Cu2Ga2Se3S (C2, #5); HSE; unit-cell volume (16 atoms) 341.0 Å³
Ga4AlSb5 (I-4m2, #119); PET-MAD-S 1.6 (machine-learned potential); unit-cell volume (20 atoms) 580.8 Å³
Sc2AuCd (P4/mmm, #123); r²SCAN; unit-cell volume (4 atoms) 82.07 Å³
Ba2(O2)F2 (I4/mmm); r²SCAN; unit-cell volume 211.0 Å³; number of formula units Z 2
Co3Al2Si3O12 (Ia-3d, #230); PBE+D3 (remark: D3 may have made this false); unit-cell volume 1510 Å³; number of formula units Z 8; volume per atom 9.440 Å³
Ti3Mo (Cmmm, #65); PET-OMAD-S (machine-learned potential); unit-cell volume (16 atoms) 254.2 Å³
VS2 (vanadium disulfide) (P42/mnm, #136); GGA-PBEsol; unit-cell volume (6 atoms) 100.1 Å³
Ta2SiC3 (R3m, #160); r²SCAN; unit-cell volume (hexagonal axes, 18 atoms) 200.2 Å³